willemite-II Si<sub>3</sub>N<sub>4</sub> by DFT (PBEsol) → lowest q = 0 optical phonon frequency ν<sub>opt</sub> (minus sign if imaginary) 273.1 cm-1, isotropic average of the lattice thermal conductivity tensor at room temperature 186.6 W/(m K), isotopically pure lattice thermal conductivity κ<sub>pure</sub> at room temperature, averaged over x, y and z 194.9 W/(m K); vs measured: Si3N4 (β, P63/m): thermal conductivity = 0.3 W/(cm K) (ceramic, 298 K, hot-pressed)
rock salt TiC, under +2.25% shear between [110] and [001] by GFN1-xTB (tight binding) → lowest q = 0 optical phonon frequency ν<sub>opt</sub> (minus sign if imaginary) 374.2 cm-1
CuIr in P-6m2 by DFT (PBEsol) → lowest q = 0 optical phonon frequency ν<sub>opt</sub> (minus sign if imaginary) 108.0 cm-1, ab-plane electron-phonon resistivity at room temperature 17.25 uOhm cm, ρ<sub>ph</sub>(300 K) along c 29.54 uOhm cm, dimensionless electron–phonon coupling λ<sub>el</sub>-ph 0.482, electronic mean free path at room temperature 3.708 nm
AlBP<sub>2</sub> in P-4m2, P = 5 GPa by DFT (PBEsol) → lowest q = 0 optical phonon frequency ν<sub>opt</sub> (minus sign if imaginary) 166.1 cm-1, isotropic average of the lattice thermal conductivity tensor at room temperature 98.48 W/(m K), lattice contribution to the thermal conductivity normal to the c axis at room temperature 108.0 W/(m K), lattice thermal conductivity in the c direction at room temperature 79.38 W/(m K), isotopically pure lattice thermal conductivity κ<sub>pure</sub> at room temperature, averaged over x, y and z 99.86 W/(m K)
hexagonal close-packed Ru, P = 3 GPa by EAM (force field) → lowest q = 0 optical phonon frequency ν<sub>opt</sub> (minus sign if imaginary) 153.0 cm-1
Ga<sub>2</sub>La<sub>2</sub>P<sub>2</sub>SbAs in Pmm2 by SevenNet-0 (machine-learned potential) → lowest q = 0 optical phonon frequency ν<sub>opt</sub> (minus sign if imaginary) -47.33 cm-1
RuCu2Al in P-3m1 by r2SCAN meta-GGA → lowest q = 0 optical phonon frequency ν<sub>opt</sub> (minus sign if imaginary) 93.76 cm-1
Hf2CB in R-3m by MACE-MPA-0 (machine-learned potential) → lowest q = 0 optical phonon frequency ν<sub>opt</sub> (minus sign if imaginary) 110.6 cm-1
MoP in P-6m2, under biaxial strain of +4.5% in the (10-10) plane by PET-OMat-S (machine-learned potential) → lowest q = 0 optical phonon frequency ν<sub>opt</sub> (minus sign if imaginary) 296.7 cm-1
vacancy-ordered double perovskite Rb2SnCl6 in Fm-3m by DFT (PBEsol) → lowest q = 0 optical phonon frequency ν<sub>opt</sub> (minus sign if imaginary) 18.87 cm-1
half-Heusler CoTiSb in F-43m, P = 8 GPa by r2SCAN meta-GGA → lowest q = 0 optical phonon frequency ν<sub>opt</sub> (minus sign if imaginary) 255.8 cm-1
SnPI in Cm by PET-MAD-S 1.6+D3(BJ) (machine-learned potential) → lowest q = 0 optical phonon frequency ν<sub>opt</sub> (minus sign if imaginary) 25.51 cm-1
L12 Ni3Ge in Pm-3m, at 4 GPa by DFT (PBE) → lowest q = 0 optical phonon frequency ν<sub>opt</sub> (minus sign if imaginary) 174.1 cm-1
B<sub>3</sub>Sb<sub>2</sub>As in Imm2, under biaxial strain of -0.75% in the (001) plane by DFT (PBEsol) → lowest q = 0 optical phonon frequency ν<sub>opt</sub> (minus sign if imaginary) 121.0 cm-1
AlB2-type TaB2 in P6/mmm, +3.6% shear strain between [1-100] and [0001] by r2SCAN meta-GGA → lowest q = 0 optical phonon frequency ν<sub>opt</sub> (minus sign if imaginary) 392.8 cm-1, dimensionless electron–phonon coupling λ<sub>el</sub>-ph 1.197, electronic mean free path at room temperature 5.313 nm
TlV<sub>2</sub>S<sub>2</sub> in I4/mmm by DFT (PBE) → lowest q = 0 optical phonon frequency ν<sub>opt</sub> (minus sign if imaginary) 34.58 cm-1